Computed values

scandium(III) sulfide (Fddd), scandium-site magnesium (MgSc), 16g position, fractional coordinates 0.12, 0.12, 0.38, growth environment where the defect forms most readily / r2SCAN with HSE06 band edges / formation energy ΔEf with the Fermi level at the center of the bandgap: 0.51 eV
Ta2Nb2CN (P3m1) / vdW-DF3-opt1 / DOS within ~0.2 eV of EF: 0.386 states/eV per atom
Ti₃TaCo₄ (R3̄m) / r2SCAN (remark: doubtful: the cells may be in different spin or electronic states, so their differences needn't come from the stated change) / DOS within ~0.2 eV of EF: 0.894 states/eV per atom
Pt₄CuZn₃ (I4/mmm) / PET-OMat-S (machine-learned potential) / G_VRH: 61.27 GPa / Hill-averaged Young's modulus: 164.7 GPa / elastic modulus C11: 251.5 GPa / elastic modulus C12: 133.8 GPa / elastic modulus C13: 155.4 GPa / elastic modulus C33: 200.1 GPa
MgVN₂ (101̄0) (R3̄m), 6.7 Å slab / r2SCAN / surface ionization potential: 4.44 eV
Ti₄ZnAlO₂ (P6̄m2) / r2SCAN / distance between the nearest titanium and oxygen atoms: 2.12 Å / distance between the nearest titanium and zinc atoms: 2.76 Å / distance between the nearest titanium and aluminum atoms: 2.77 Å
MgZrPt₂Sb₂ (I4̄2d), T = 300 K / r2SCAN / lattice thermal conductivity κL of an individual 100 nm crystallite along the a axis: 4.3 W/m-K / b-axis κph within one 100 nm crystallite: 4.3 W/m-K / κL along c in a single 100 nm grain: 4.0 W/m-K
amorphous Ta2Zr2O9 on Ge7Sn / r2SCAN (remark: a learned potential made the glass; this method failed its lab check) / gate insulator density ρ_ins: 6.254 g cm⁻³ / ε_inf (insulator): 4.120